r2SCAN shifted to the HSE06 gap gives LiYSe2 (R-3m) a theoretical onset above band gap of 1.26 eV, an onset of direct absorption at 10 per μm of 3.67 eV, a direct absorption at 589 nm of 0.00 per μm and an efficiency of an ideal solar cell 0.5 μm thick by direct absorption of 0.4 %.
r2SCAN shifted to the HSE06 gap gives CaNiUS3 (Cmcm) a theoretical onset above band gap of 0.03 eV, an onset of direct absorption at 10 per μm of 1.45 eV, a direct absorption at 589 nm of 18 per μm and an efficiency of an ideal solar cell 0.5 μm thick by direct absorption of 31.8 %.
r2SCAN+rVV10 shifted to the HSE06 gap gives Na2ScNpTe4 (P2/m) a theoretical onset above band gap of 0.34 eV, an onset of direct absorption at 10 per μm of 2.12 eV, a direct absorption at 589 nm of 9.1 per μm and an efficiency of an ideal solar cell 0.5 μm thick by direct absorption of 23.0 %.
r2SCAN+rVV10 shifted to the HSE06 gap predicts that Sr3AlAs3 (Pnma) has a theoretical onset above band gap of 0.29 eV, an onset of direct absorption at 10 per μm of 2.61 eV, a direct absorption at 589 nm of 5.2 per μm and an efficiency of an ideal solar cell 0.5 μm thick by direct absorption of 23.2 %.
r2SCAN shifted to the HSE06 gap predicts that HgAu2O4 (I41/a) has a theoretical onset above band gap of 0.58 eV, an onset of direct absorption at 10 per μm of 3.80 eV, a direct absorption at 589 nm of 0.00 per μm and an efficiency of an ideal solar cell 0.5 μm thick by direct absorption of 7.2 %.
r2SCAN+rVV10 shifted to the HSE06 gap gives TlCuRhCl6 (C2) a theoretical onset above band gap of 0.03 eV, an onset of direct absorption at 10 per μm of 2.12 eV, a direct absorption at 589 nm of 9.0 per μm and an efficiency of an ideal solar cell 0.5 μm thick by direct absorption of 22.4 %.
r2SCAN shifted to the HSE06 gap gives AgPH2Se4 (P1) a theoretical onset above band gap of 0.18 eV, an onset of direct absorption at 10 per μm of 2.84 eV, a direct absorption at 589 nm of 0.00 per μm and an efficiency of an ideal solar cell 0.5 μm thick by direct absorption of 8.9 %.
r2SCAN shifted to the HSE06 gap gives pyrargyrite (Ag3SbS3) a theoretical onset above band gap of 0.85 eV, an onset of direct absorption at 10 per μm of 2.81 eV, a direct absorption at 589 nm of 0.00 per μm and an efficiency of an ideal solar cell 0.5 μm thick by direct absorption of 8.4 %.
r2SCAN shifted to the HSE06 gap gives RuTeSe (Fdd2) a theoretical onset above band gap of 0.47 eV, an onset of direct absorption at 10 per μm of 1.83 eV, a direct absorption at 589 nm of 23 per μm and an efficiency of an ideal solar cell 0.5 μm thick by direct absorption of 21.9 %.
r2SCAN shifted to the HSE06 gap predicts that Mn3Sc3S8 (C2/m) has a theoretical onset above band gap of 0.14 eV, an onset of direct absorption at 10 per μm of 1.22 eV, a direct absorption at 589 nm of 10 per μm and an efficiency of an ideal solar cell 0.5 μm thick by direct absorption of 28.1 %.
r2SCAN shifted to the HSE06 gap + SOC gives K2Sc2ZrTe6 (C2/m) a theoretical onset above band gap of 0.50 eV, an onset of direct absorption at 10 per μm of 1.80 eV, a direct absorption at 589 nm of 24 per μm and an efficiency of an ideal solar cell 0.5 μm thick by direct absorption of 14.7 %.
r2SCAN shifted to the HSE06 gap gives TlMnCrS3 (P21/m) a theoretical onset above band gap of 0.39 eV, an onset of direct absorption at 10 per μm of 2.33 eV, a direct absorption at 589 nm of 3.4 per μm and an efficiency of an ideal solar cell 0.5 μm thick by direct absorption of 19.1 %.